Calculated properties

A C-for-As substitution (CAs) in BeGeAsP (Cc) was studied in the study of a defect (r2SCAN, against HSE06's band edges), where its defect formation energy E_f (E_F at midgap, most favorable chemical potentials) equals 1.91 eV. Within the study of a defect (r2SCAN, against HSE06's band edges), a Sr-for-Y substitution (SrY) in Gd2S3-type Y2O3 is found to have a defect formation energy E_f (E_F at midgap, most favorable chemical potentials) of 0.57 eV.